{"compound": "Cs2Se", "space_group": "P63/mmc, No. 194", "method": "GGA-PBE", "unit cell volume [Å³]": 261.2, "number of formula units Z": 2}
{"compound": "Hf2S8SnV", "space_group": "P2/m, No. 10", "method": "rVV10", "unit cell volume (Z = 1) [Å³]": 263.7}
{"compound": "ordered SnS0.6Te0.4", "space_group": "C2/m, No. 12", "method": "AM05", "unit cell volume [Å³]": 531.2, "number of atoms in the cell": 20}
{"compound": "Y2O3", "space_group": "P6/mmm", "method": "GGA-PBEsol", "unit cell volume (Z = 1) [Å³]": 90.81}
{"compound": "K4PbCSe", "space_group": "R3m", "method": "PET-OMat-S+D3(BJ) (machine-learned potential)", "unit cell volume (hexagonal axes, 21 atoms) [Å³]": 772.3}
{"compound": "Hg24Pb17Se11", "space_group": "P4/mmm, No. 123", "method": "r2SCAN meta-GGA", "unit cell volume (52 atoms) [Å³]": 1446}
{"compound": "BiCl4Cu2S2Sb", "space_group": "Amm2, No. 38", "method": "r²SCAN+D3(BJ)", "unit cell volume (Z = 2) [Å³]": 425.6}
{"compound": "AuZn5", "space_group": "P21/m", "method": "GGA-PBEsol", "unit cell volume [Å³]": 175.4, "number of atoms in the cell": 12}
{"compound": "MoN", "space_group": "P63/mmc", "method": "rev-vdW-DF2", "unit cell volume (8 atoms) [Å³]": 80.06, "volume per atom [Å³]": 10.01}
{"compound": "Ag3Ba4Ge20", "space_group": "Pm-3n, No. 223", "method": "r²SCAN+D3", "unit cell volume [Å³]": 1265, "number of atoms in the cell": 54}
{"compound": "CdCu2GeSSeTe2", "space_group": "Cm, No. 8", "method": "GGA-PBEsol", "unit cell volume (Z = 2) [Å³]": 388.3, "volume per atom [Å³]": 24.27}
{"compound": "AsH3La2", "space_group": "P-3m1, No. 164", "method": "r2SCAN meta-GGA", "unit cell volume [Å³]": 101.9, "number of atoms in the cell": 6}
{"compound": "CdFPSr", "space_group": "P4/nmm, No. 129", "method": "r2SCAN meta-GGA", "unit cell volume (8 atoms) [Å³]": 161.9}
{"compound": "Ni2CuAgIn2", "space_group": "Amm2", "method": "MACE-MPA-0 (machine-learned potential)", "unit cell volume [Å³]": 215.4, "number of atoms in the cell": 12}
{"compound": "iridarsenite (As2Ir)", "method": "GGA-PBE", "unit cell volume (12 atoms) [Å³]": 216.5}
{"compound": "O3PdZn", "space_group": "R-3, No. 148", "method": "r2SCAN meta-GGA", "unit cell volume (hexagonal axes) [Å³]": 317.7, "number of formula units Z": 6}